Calculated properties

Q: What does M06-SX give for BGaP$_2$Si$_4$ (I-4, #82)?
A: The unit cell volume (Z = 2) is 275.1 Å³.

Task: estimate the r2SCAN result for Bi$_2$O$_9$Se$_3$ (P2$_1$/c, #14).
Answer: unit cell volume 874.7 Å³ and number of atoms in the cell 56

Task: estimate the SevenNet-l3i5 (machine-learned potential) result for C$_4$SZr$_8$ (P-4m2, #115).
Answer: unit cell volume (Z = 1) 222.3 Å³ and volume per atom 17.10 Å³

Task: estimate the r2SCAN result for Ho3Ni6Al2 (Im-3m).
Answer: unit cell volume 686.8 Å³ and number of formula units Z 4

Task: estimate the GFN1-xTB (tight binding) result for GaAl4BAs6 (Cm).
Answer: unit cell volume (Z = 2) 490.3 Å³

Task: estimate the r2SCAN result for Ag$_{10}$F$_4$Pb$_3$S$_2$ (I4/mmm, #139).
Answer: unit cell volume 686.7 Å³ and number of atoms in the cell 38

Q: What does PBE give for B-α CsI$_3$Sn?
A: The unit cell volume (5 atoms) is 250.6 Å³ and the volume per atom is 50.12 Å³.

Q: What does r2SCAN give for Al$_7$Gd$_8$MnO$_{24}$ (P-1, #2)?
A: The unit cell volume (40 atoms) is 421.2 Å³.

Task: estimate the HSE06 result for NbTi$_5$ (P2/m, #10).
Answer: unit cell volume (Z = 1) 104.4 Å³ and volume per atom 17.40 Å³

Q: What does PET-OMat-S (machine-learned potential) give for NiO$_4$W (P2/c, #13)?
A: The unit cell volume (12 atoms) is 134.6 Å³.

Q: What does PET-MAD-S 1.6 (machine-learned potential) give for B$_4$CdMg (Cm, #8)?
A: The unit cell volume is 491.2 Å³ and the number of formula units Z is 8.

Q: What does LDA give for AsGaInSb (R3m, #160)?
A: The unit cell volume (hexagonal axes) is 333.9 Å³ and the number of formula units Z is 3.

Task: estimate the HSE06 result for CuNiRuW (Pmmm, #47).
Answer: unit cell volume 51.06 Å³ and number of formula units Z 1

Task: estimate the vdW-DF3-opt2 result for AuCuSi$_2$Sr (F222, #22).
Answer: unit cell volume (Z = 4) 370.2 Å³

Q: What does r2SCAN give for GaGeHf$_4$ (I422, #97)?
A: The unit cell volume is 232.7 Å³ and the number of formula units Z is 2.

Q: What does PET-MAD-S 1.6 (machine-learned potential) give for W4SiC3 (Fmm2)?
A: The unit cell volume is 374.9 Å³ and the number of atoms in the cell is 32.